First-principles data

Within PBEsol, 9R-zinc sulfide is found to have a volume of the unit cell (hexagonal axes) of 346.0 Å³ and a number of atoms in the cell of 18.
SrBi2Nb2O9 (space group Cmc21) was studied in LDA, where its volume of the unit cell equals 738.6 Å³ and its number of atoms in the cell equals 56.
Within HSE06, Ba2GaSi3 (space group Pmm2) is found to have a volume of the unit cell (6 atoms) of 154.0 Å³.
Mg2BeCd2HgTe6 (space group Pm) was studied in PET-OMat-S (machine-learned potential), where its volume of the unit cell equals 398.6 Å³ and its number of formula units Z equals 1.
Within r2SCAN, Y3Ru3Ga (space group Cmcm) is found to have a volume of the unit cell (28 atoms) of 577.9 Å³ and a volume per atom of 20.64 Å³.
La12Rh6Bi (space group Im-3) was studied in r2SCAN, where its volume of the unit cell (38 atoms) equals 1133 Å³.
Zn2AsI (space group P-6m2) was studied in PET-OMAD-S (machine-learned potential), where its volume of the unit cell (Z = 1) equals 87.09 Å³.
ZnZr3 (space group P63/mmc) was studied in PBEsol, where its volume of the unit cell equals 158.6 Å³, its number of formula units Z equals 2 and its volume per atom equals 19.82 Å³.
HfNH (space group F-43m) was studied in r2SCANh, where its volume of the unit cell (Z = 4) equals 121.4 Å³.
Within PET-OMat-S (machine-learned potential), TiBiFe2O6 (space group R3) (remark: not the ground state) is found to have a volume of the unit cell (hexagonal axes, Z = 3) of 364.6 Å³.
Within TM, CmCdO2 (space group P4/mmm) is found to have a volume of the unit cell (4 atoms) of 59.89 Å³.
TaNb3P3N (space group Pm) was studied in PET-OMat-S (machine-learned potential), where its volume of the unit cell (8 atoms) equals 119.2 Å³.
HfTa2Nb2W12Os2 (space group Cmmm) was studied in r2SCAN, where its volume of the unit cell equals 1240 Å³ and its number of formula units Z equals 4.
Within r2SCAN, Sr3Mg2Au3In (space group Amm2) is found to have a volume of the unit cell of 475.4 Å³, a number of formula units Z of 2 and a volume per atom of 26.41 Å³.
CsAlTe2 (space group I-42d) was studied in r2SCAN+rVV10, where its volume of the unit cell (Z = 4) equals 622.1 Å³ and its volume per atom equals 38.88 Å³.
RuPt7Al8 (space group Pm-3m) was studied in PET-OMat-S (machine-learned potential), where its volume of the unit cell equals 232.7 Å³ and its number of atoms in the cell equals 16.
Within r2SCAN+SOC, BaPbHf2O6 (space group P4/mmm) is found to have a volume of the unit cell (Z = 1) of 143.3 Å³.
InNiSn (space group P42/mmc) was studied in r2SCAN, where its volume of the unit cell (Z = 2) equals 118.7 Å³.
Within r2SCAN, Hf2TiNiIr2Al3 (space group Amm2) is found to have a volume of the unit cell (Z = 2) of 285.7 Å³.
Within PET-OMat-S (machine-learned potential), zinc-blende gallium nitride is found to have a volume of the unit cell (Z = 4) of 94.06 Å³.
Within HSE06, ZnS2 (space group Pa-3) is found to have a volume of the unit cell (Z = 4) of 212.0 Å³.
Within r2SCAN, Y2Au2SiGe (space group Cm) is found to have a volume of the unit cell of 498.2 Å³ and a number of formula units Z of 4.
V6Cu3Ag (space group Amm2) was studied in r2SCAN, where its volume of the unit cell equals 262.3 Å³, its number of atoms in the cell equals 20 and its volume per atom equals 13.12 Å³.
Within HSE06, Sc2S2Se (space group Immm) is found to have a volume of the unit cell (Z = 2) of 228.0 Å³ and a volume per atom of 22.80 Å³.
Within PBEsol, cubic K2SiF6 (space group Fm-3m) is found to have a volume of the unit cell (36 atoms) of 526.0 Å³ and a volume per atom of 14.61 Å³.
Within r2SCAN+rVV10, Rb2Zn5As4 (space group Cmcm) is found to have a volume of the unit cell of 954.4 Å³ and a number of formula units Z of 4.
Within N12, lutetium monogermanide (space group Cmcm) is found to have a volume of the unit cell (Z = 4) of 163.1 Å³ and a volume per atom of 20.38 Å³.
Within r2SCAN+rVV10, SrBi3O4Cl3 (space group I4mm) is found to have a volume of the unit cell (22 atoms) of 413.4 Å³.
Within PBEsol, K3TaNb2O9 (space group P4mm) is found to have a volume of the unit cell of 191.2 Å³ and a number of atoms in the cell of 15.
Fr2PuO2Cl4 (space group C2/m) was studied in r2SCAN+rVV10, where its volume of the unit cell (Z = 2) equals 530.8 Å³.
Within r2SCAN+rVV10, Mg2CoZn2Hg (space group C2/m) is found to have a volume of the unit cell (12 atoms) of 192.9 Å³ and a volume per atom of 16.08 Å³.
Ti4CrC2N3 (space group R3m) was studied in PBEsol, where its volume of the unit cell (hexagonal axes, 30 atoms) equals 280.8 Å³ and its volume per atom equals 9.360 Å³.